Task: estimate the DFT-HSE06 result for CuAgInPd [P4mm] (remark: without LO-TO splitting).
Answer: maximum zone-center phonon frequency (no LO-TO splitting) 167 cm-1

Q: What does r2SCAN+rVV10 give for silver molybdate (110) (Fd-3m) on top of calcium fluoride (110) (Fm-3m)?
A: The work of separation per unit area is 0.674 J/m², the shortest nearest-neighbor distance across the interface is 2.27 Å and the interface dipole barrier is 1.07 eV.

Task: estimate the DFT-r2SCAN result for Ga2PtLa [Cmcm].
Answer: mean Bader atomic volume of lanthanum 21.8 Å³, mean Bader atomic volume of platinum 25.2 Å³ and mean Bader atomic volume of gallium 18.4 Å³

Task: estimate the DFT-HSE06 result for NbHf2C3 [P-3m1].
Answer: E_f -0.95 eV/atom